Within rev-vdW-DF2, NdVO$_{4}$ (I4$_{1}$/amd) is found to have a conventional cell volume (Z = 4) of 349.7 Å³ and a volume per atom of 14.57 Å³.
Within r2SCAN+SOC, BaMgZn$_{2}$ (R3m) is found to have a conventional cell volume (hexagonal axes) of 329.4 Å³ and a number of atoms in the cell of 12.
Within r2SCAN, La8CoCu2 (C2/m) is found to have a conventional cell volume (22 atoms) of 687.7 Å³.
KMnIrP$_{2}$ (I-4m2) was studied in r2SCAN, where its conventional cell volume equals 198.4 Å³, its number of formula units Z equals 2 and its volume per atom equals 19.84 Å³.
Within r2SCAN, YLuRu$_{4}$Ge$_{2}$Si$_{2}$ (Amm2) is found to have a conventional cell volume of 337.0 Å³, a number of formula units Z of 2 and a volume per atom of 16.85 Å³.
Within r2SCAN, Cs$_{4}$SiTe$_{4}$ (P-43n) is found to have a conventional cell volume (72 atoms) of 3551 Å³.
Within PBEsol, CsCu (Pm-3m) is found to have a conventional cell volume (2 atoms) of 71.84 Å³ and a volume per atom of 35.92 Å³.
Within vdW-DF3-opt2, SrAsF (Cmcm) is found to have a conventional cell volume (12 atoms) of 247.9 Å³.
Li2Au2SnPbO4 (C2) was studied in HSE06, where its conventional cell volume equals 321.0 Å³, its number of formula units Z equals 2 and its volume per atom equals 16.05 Å³.
NiGe3 (P-1) was studied in r2SCAN, where its conventional cell volume equals 1453 Å³ and its number of atoms in the cell equals 80.
Ga$_{2}$AlInAs$_{2}$Sb$_{2}$ (C2/m) was studied in PBEsol, where its conventional cell volume (32 atoms) equals 880.9 Å³.
Within HSE06, ScPdAg (Fmm2) is found to have a conventional cell volume of 214.4 Å³, a number of formula units Z of 4 and a volume per atom of 17.87 Å³.
PbGe3Si14C2 (Pm) was studied in r2SCAN, where its conventional cell volume equals 388.6 Å³ and its number of formula units Z equals 1.
Rb3CeEr2S6 (C2/m) was studied in r2SCAN+rVV10, where its conventional cell volume (Z = 2) equals 657.8 Å³.
ZnAl4Si (I41/amd) was studied in r2SCAN, where its conventional cell volume (Z = 4) equals 425.9 Å³.
Al$_{6}$Sb$_{5}$As (Cm) was studied in r2SCAN, where its conventional cell volume equals 680.2 Å³ and its number of formula units Z equals 2.
Within PBEsol, GeSi3O8 (P3) is found to have a conventional cell volume of 194.7 Å³ and a number of formula units Z of 1.
LaHfSbO$_{6}$ (P2$_{1}$/m) was studied in r2SCAN+rVV10, where its conventional cell volume equals 480.6 Å³, its number of formula units Z equals 4 and its volume per atom equals 13.35 Å³.
La$_{7}$In (Fm-3m) was studied in PET-MAD-S 1.6 (machine-learned potential), where its conventional cell volume (32 atoms) equals 1088 Å³.
Mo$_{3}$W$_{5}$ (C2) was studied in PBEsol, where its conventional cell volume equals 248.9 Å³ and its number of formula units Z equals 2.
Within PBEsol, PtSi (P4/nmm) is found to have a conventional cell volume (Z = 2) of 57.30 Å³.
CaRhSi$_{3}$ (Cmmm) was studied in r2SCAN, where its conventional cell volume equals 361.4 Å³, its number of atoms in the cell equals 20 and its volume per atom equals 18.07 Å³.
K3Na(SO4)2 (P-3m1) was studied in r2SCAN, where its conventional cell volume (14 atoms) equals 202.3 Å³ and its volume per atom equals 14.45 Å³.
Within PET-MAD-S 1.6 (machine-learned potential), zinc-blende SiGe is found to have a conventional cell volume of 171.3 Å³ and a number of formula units Z of 4.
EuCoAs$_{2}$ (Cmcm) was studied in r2SCAN, where its conventional cell volume (16 atoms) equals 301.6 Å³.
Within optB88-vdW, RbLaO$_{2}$ (R-3m) is found to have a conventional cell volume (hexagonal axes) of 239.3 Å³, a number of formula units Z of 3 and a volume per atom of 19.94 Å³.
Within LDA, hexagonal Na$_{3}$P (P6$_{3}$/mmc) is found to have a conventional cell volume of 174.2 Å³ and a number of formula units Z of 2.
Sc$_{2}$SeS (P4/mmm) was studied in LDA, where its conventional cell volume equals 71.18 Å³ and its number of atoms in the cell equals 4.
Pb$_{6}$Se$_{5}$Te (P3m1) was studied in r2SCAN, where its conventional cell volume (Z = 1) equals 445.8 Å³.
Li$_{2}$NbBiO$_{6}$ (R-3) was studied in PBE, where its conventional cell volume (hexagonal axes) equals 352.4 Å³ and its number of formula units Z equals 3.
Within r2SCAN, K$_{2}$LiFeH$_{6}$ (Fm-3m) is found to have a conventional cell volume of 457.6 Å³ and a number of formula units Z of 4.
NiTaO4 (I41md) was studied in PBEsol, where its conventional cell volume equals 251.1 Å³, its number of atoms in the cell equals 24 and its volume per atom equals 10.46 Å³.